Crystal  Space group  Case  Method  Remark  Result
Cu2ZnSnS4(100) [I-4] covered by ZnGeN2(010) [Pna2_1], fit 2  -  -  r²SCAN+rVV10  -  work per unit area to separate the interface into two free surfaces 1.03 J/m^2; shortest nearest-neighbor distance across the interface 1.77 Å; dipole potential step across the interface -0.425 eV
TlCoPaS3  Cmcm  at T = 300 K  DFT-r2SCAN  -  ω at 50% κph accumulation (100 nm grains) 71 cm-1; ω at 90% κph accumulation (100 nm grains) 136 cm-1
Ti4N5  I4/m  -  DFT-PBEsol  -  cell volume per atom 10.0 Å³/atom
rutile SnO2  -  interstitial tin (Sn_{i})  r²SCAN with HSE06 band edges  further charges may be stable  transition level (+3/+4) above Ev 2.47 eV; transition level (+3/+4) below Ec 0.37 eV; triple donor level (+2/+3) above Ev 2.70 eV; double donor level (+1/+2) below Ec 0.10 eV; donor level (0/+1) below Ec 0.02 eV